BaPdZn2 (space group R-3m), +2.4% (0001) biaxial strain | GGA-PBEsol | density of states within about 0.2 eV of the Fermi energy: 0.571 states/eV per atom | avg. Fermi velocity v_F: 5.148 10⁵ m/s | energy difference ΔE with respect to the unstrained lattice: 12.04 meV per atom | mean in-plane stress (negative in compression): 3.368 GPa
BaTi2ZrO6 (space group P4/mmm) | GGA-PBEsol | density of states within about 0.2 eV of the Fermi energy: 0.473 states/eV per atom
MAX-phase Ti2GaN | GGA-PBEsol | density of states within about 0.2 eV of the Fermi energy: 0.409 states/eV per atom
Ti5TaIr2 (space group P-4m2) | r²SCAN | density of states within about 0.2 eV of the Fermi energy: 1.119 states/eV per atom
TaW2ReP4 (space group P-6m2) | HSE | density of states within about 0.2 eV of the Fermi energy: 0.367 states/eV per atom
BaGa4Si3 (space group P4/mmm), on the lattice of BaGa4Al3 | AM05 | density of states within about 0.2 eV of the Fermi energy: 0.350 states/eV per atom
Zr5C4O (space group Immm) | GGA-PBEsol | density of states within about 0.2 eV of the Fermi energy: 0.214 states/eV per atom | polycrystalline shear modulus in the Voigt-Reuss-Hill approximation: 166.1 GPa | isotropic Young's modulus in the Voigt–Reuss–Hill (VRH) scheme: 401.6 GPa | ν (Hill average): 0.209 | polycrystalline longitudinal sound velocity: 8.114 km s⁻¹ | transverse sound velocity v_t of the polycrystalline aggregate: 4.919 km s⁻¹
YTiNbIr2 (space group I-4m2), (100) surface plane, 4.3 Å thick | GGA-PBEsol | density of states within about 0.2 eV of the Fermi energy: 0.887 states/eV per atom
Ni2AgCu5 (space group Pmm2) | r²SCAN | density of states within about 0.2 eV of the Fermi energy: 0.483 states/eV per atom
Nb3In (space group Pm-3n) | r²SCAN | density of states within about 0.2 eV of the Fermi energy: 1.483 states/eV per atom
Ti2PSe2, sheet, parallel-stacked bilayer, Se on top of Ti | r²SCAN | density of states within about 0.2 eV of the Fermi energy: 0.385 states/eV per atom
NiCuAl4 (space group P-3m1), (10-10) surface plane, 9.8 Å thick | r²SCAN | density of states within about 0.2 eV of the Fermi energy: 0.376 states/eV per atom
Rh3ReAs4 (space group Pm), -1% (001) biaxial strain | HSEsol | density of states within about 0.2 eV of the Fermi energy: 0.378 states/eV per atom | energy difference ΔE with respect to the unstrained lattice: 2.934 meV per atom | mean in-plane stress (negative in compression): -3.182 GPa
antiperovskite tetracobalt nitride | r²SCAN | density of states within about 0.2 eV of the Fermi energy: 0.998 states/eV per atom | spin polarization around the Fermi energy: -80.43 % | polycrystalline shear modulus in the Voigt-Reuss-Hill approximation: 69.97 GPa | isotropic Young's modulus in the Voigt–Reuss–Hill (VRH) scheme: 190.7 GPa | C11: 428.1 GPa | C12: 132.8 GPa
Y4BiSb3 (space group Cmmm), under 4 GPa | OFR2 | density of states within about 0.2 eV of the Fermi energy: 0.127 states/eV per atom
V2Pb (space group I4/mmm) | vdW-DF3-opt1 | density of states within about 0.2 eV of the Fermi energy: 0.685 states/eV per atom | avg. Fermi velocity v_F: 2.986 10⁵ m/s
Au2CrO2 (space group P-3m1) | AM05 (remark: doubtful) | density of states within about 0.2 eV of the Fermi energy: 0.500 states/eV per atom
B19 VPt | SCAN | density of states within about 0.2 eV of the Fermi energy: 0.923 states/eV per atom | avg. Fermi velocity v_F: 3.298 10⁵ m/s
AuZn2Pb (space group P4/mmm) | GGA-PBEsol | density of states within about 0.2 eV of the Fermi energy: 0.365 states/eV per atom | avg. Fermi velocity v_F: 10.38 10⁵ m/s | C11: 83.88 GPa | C12: 73.92 GPa | C13: 64.46 GPa | C33: 76.62 GPa
WMo2 (space group Cmme) | r²SCAN+SOC | density of states within about 0.2 eV of the Fermi energy: 0.508 states/eV per atom
NaRuBiSbO6 (space group R3), +1.2% (0001) biaxial strain | r²SCAN | density of states within about 0.2 eV of the Fermi energy: 0.434 states/eV per atom | spin polarization around the Fermi energy: -100 % | largest on-site spin moment: 0.825 μ_B | energy difference ΔE with respect to the unstrained lattice: 2.979 meV per atom | mean in-plane stress (negative in compression): 3.003 GPa
Ni2InCuSn4 (space group P-3m1), lattice parameters set to Ni2PdCuSn4 values | r²SCAN | density of states within about 0.2 eV of the Fermi energy: 0.369 states/eV per atom | polycrystalline shear modulus in the Voigt-Reuss-Hill approximation: 49.19 GPa | isotropic Young's modulus in the Voigt–Reuss–Hill (VRH) scheme: 131.4 GPa | C11: 199.8 GPa | C12: 118.0 GPa | C13: 96.46 GPa
anti-ThCr2Si2-type Er2BiO2 | GGA-PBEsol | density of states within about 0.2 eV of the Fermi energy: 2.329 states/eV per atom | spin polarization around the Fermi energy: -94.23 % | largest on-site spin moment: 2.719 μ_B
FeCo2Rh (space group I4/mmm) | r²SCAN | density of states within about 0.2 eV of the Fermi energy: 0.690 states/eV per atom | avg. Fermi velocity v_F: 4.192 10⁵ m/s | spin polarization around the Fermi energy: -62.59 % | largest on-site spin moment: 3.133 μ_B